Computed values

CAM-B3LYP run on monoclinic Ca3Bi3As2PSe3 (Cm) finished: calculated energy gap = 3.67 eV
r²SCAN+rVV10 run on Rb3AuSe2 (R-3c) finished: hole effective mass m_h* in the (001) plane = 9.7 m₀, hole effective mass along the c axis = 8.6 m₀
DFT-r2SCAN run on tetragonal CaIrSb2 (P4/nmm) finished: V_zz at the Ca nucleus = -1.09 ×10²¹ V/m², asymmetry parameter of the electric field gradient at Ca = 0.00, magnitude of e²qQ/h at the Ca site = 1.08 MHz, highest pure quadrupole resonance frequency of calcium = 0.231 MHz
r²SCAN with HSE06 band edges run on ilmenite-type MgSnO3 (R-3), O vacancy (remark: further charges may be stable) finished: E_ZPL (hole capture, initial charge +1) = 2.44 eV, relaxation energy for hole capture in charge state +1 = 1.12 eV, average vibrational quantum for hole capture by a center of charge +1 = 45 meV, Huang–Rhys factor S (lower bound, hole capture, q = +1) = 24.7, classical NMP hole-capture barrier (initial charge state +1) = 0.39 eV, luminescence band maximum for radiative capture of a hole by the defect with charge +1 = 1.32 eV
DFT-r2SCAN run on tetragonal Fe5Ni (P4/mmm), [001] axis strained uniaxially by -3% (remark: not the ground state) finished: wavenumber of the lowest-lying optical phonon at the Brillouin zone centre (negative if imaginary) = 70.91 cm⁻¹
DFT-r2SCAN run on trigonal InGa12AlN14 (P3) finished: net spin moment = 0.00 μB per atom
DFT-r2SCAN run on Sr5PtIn2 (Pbam) finished: density of states at the Fermi level with spin-orbit coupling = 0.57 per eV per atom
r²SCAN+SOC run on trigonal Na2GeTeO6 (P-31c), conduction electrons finished: peak thermoelectric power factor per relaxation time at 300 K = 2.8 ×10¹⁰ W/(m K² s), peak thermoelectric power factor per relaxation time at 600 K = 8.2 ×10¹⁰ W/(m K² s), peak thermoelectric power factor per relaxation time at 900 K = 14 ×10¹⁰ W/(m K² s)
r²SCAN+rVV10 run on glassy Al2O3-CaO-SiO2 (35.9 mol% CaO and 26.2 mol% SiO2, balance Al2O3) (remark: a learned potential made the glass) finished: mass density ρ_m = 2.90 g cm⁻³
DFT-r2SCAN run on tetragonal MgPd2Al (P4/mmm) finished: magnitude of e²qQ/h at the Pd site = 18.3 MHz, highest pure quadrupole resonance frequency of palladium = 5.49 MHz, V_zz at the Al nucleus = -0.29 ×10²¹ V/m², asymmetry parameter of the electric field gradient at Al = 0.00, magnitude of e²qQ/h at the Al site = 1.04 MHz, highest pure quadrupole resonance frequency of aluminum = 0.313 MHz
DFT-r2SCAN run on trigonal MgSnTeO6 (P-31c), T/K = 300 finished: κ_lat = 8.9 W/(m·K), κ_L (isotopically pure) = 9.2 W/(m·K), lattice thermal conductivity at a crystallite size of 100 nm = 5.9 W/(m·K), thermal diffusivity of the lattice = 3.5 mm²/s, isochoric heat capacity per unit volume = 2.56 MJ/(m³ K), C_v-weighted anharmonic phonon linewidth as % of frequency = 1.3
DFT-r2SCAN run on Sr2SnGe2 (Cmmm) finished: L* = 69, a* coordinate in CIELAB color space = 0.00, yellowness (b*) = -4, C*_ab = 4